Computed values

Crystal  Space group  Functional  Result
C10H6N4O5Zn  P-1  r2SCAN+rVV10  C45 15.7 GPa; C46 1.8 GPa; C56 4.0 GPa
Na2PtF6 (sodium hexafluoroplatinate(IV))  P321  r2SCAN  C11 54.0 GPa; C12 28.2 GPa; C13 29.2 GPa; C33 35.6 GPa; C44 16.4 GPa; C14 -0.3 GPa
Na2ZrF6  P21/c  r2SCAN  C46 2.7 GPa
NbMoSi  P-62m  r2SCAN  C11 389 GPa; C12 161 GPa; C13 159 GPa; C33 338 GPa; C44 144 GPa